SrNi3Ge2 (No. 12) by DFT (r2SCAN) → interband ε2 (0.5 eV) 87, interband ε2 (0.75 eV) 42, interband ε2 (1 eV) 30, interband ε2 (1.25 eV) 25, interband ε2 (1.5 eV) 17, interband ε2 (2 eV) 11
SrVP (P4/nmm) by r2SCAN+rVV10 → interband ε2 (3 eV) 7.9, interband ε2 (5 eV) 8.0
Cr2GaGe (No. 129) by DFT (r2SCAN) → density 6.69 g/cm³, energy above competing phases 66 meV/atom, cohesive energy 3.43 eV/atom, states at Fermi level 0.26 per eV per atom
Y2PdCu3 (No. 25) by DFT (r2SCAN) → mean Bader charge (Y) 1.72 e, mean Bader charge (Pd) -1.26 e, mean Bader charge (Cu) -0.73 e
Cs2NaIrO6 (Fm-3m) by DFT (r2SCAN) → volume 16.3 Å³/atom
Ra3CdNb2O9 (No. 164) by DFT (r2SCAN) → electron mass (in the ab plane) 1.3 m_e, electron mass (along c) 5.1 m_e
NaBa2Cu3O6 (Fmmm) by DFT (r2SCAN) → gap slope with pressure -3.9 meV/GPa, calculated gap slope with log volume 0.32 eV, calculated least direct gap slope with log volume 0.29 eV, log moment slope with log volume 0.12, hydrostatic bulk modulus 81.0 GPa
NiAu2ZrO4 (No. 6) by r2SCAN+U (remark: the magnetic order is undecided) → magnetisation 0.15 T, size of the spin polarisation at Fermi level 41 %
Y2Mn3Si5 (No. 128) by DFT (r2SCAN) → mean Bader charge (Y) 1.62 e, mean Bader charge (Mn) 0.13 e, mean Bader charge (Si) -0.73 e
Ta2Nb2AsN3 (No. 25), (001) plane strained biaxially by +1.6% by MACE-MPA-0 (machine-learned potential) (remark: doubtful: it relaxed to a cell whose proportions differ from the given one's by over 8%) → volume 12.9 Å³/atom
Ca4Pd7Au6 (No. 229) by DFT (r2SCAN) → interband ε2 (3 eV) 11, interband ε2 (5 eV) 5.4
Rb2V3F8 (No. 12) by r2SCAN+U → mean electron effective mass 0.61 m_e
orthorhombic perovskite ScAlO3 by Boltzmann equation in r2SCAN → share of the lattice thermal conductivity that is tunnelling between modes at 300 K by the Boltzmann equation in r2SCAN 5.52 %, ratio of the best direction's lattice thermal conductivity to the worst's at 300 K by the Boltzmann equation in r2SCAN 1.16, lattice thermal conductivity in its worst direction at 300 K by the Boltzmann equation in r2SCAN 10.87 W/(m K), mean width of the phonons, as a share of their frequency, at 300 K by the Boltzmann equation in r2SCAN 1.21 %, mean lattice thermal conductivity in r2SCAN at 300 K 11.74 W/(m K)
Li2H6PtO6 (No. 147), (0001) plane strained biaxially by -1.5% by MACE-MPA-0+D3(BJ) (machine-learned potential) → lowest optical phonon at the zone centre (negative if imaginary) 188.9 cm⁻¹
ZrRhGe (Pnma), (010) surface, 4.0 Å film by DFT (r2SCAN) (remark: doubtful: the average over energy may be far from the value at the Fermi level itself, and can even change the other way) → density of states within about 0.2 eV of the Fermi level 0.648 states/eV per atom
Ti3Al4C6 (No. 166) by DFT (r2SCAN) → elastic constant (C11) 408 GPa, elastic constant (C12) 153 GPa, elastic constant (C13) 88.7 GPa, elastic constant (C33) 397 GPa, elastic constant (C44) 137 GPa, elastic constant (C14) -15.0 GPa